## P-6m2 MoP(10-11) on P21/c As2S3(010)
r2SCAN+rVV10 results
shortest distance across: 2.38 Å
interface dipole: -0.68 eV

## Cu (100) (Fm3̄m)/Sb₂AsS₂ (201̄) (C2/m) interface
r2SCAN+rVV10 results
shortest distance across: 2.45 Å
interface dipole: 0.320 eV

## P-6m2 NbN(10-10) on C2/m Al2O3(100)
r2SCAN+rVV10 results
shortest distance across: 1.95 Å
interface dipole: 0.46 eV

## Fm-3m BaF2(110) on Pn-3m Cu2O(110)
r2SCAN+rVV10 results
shortest distance across: 2.08 Å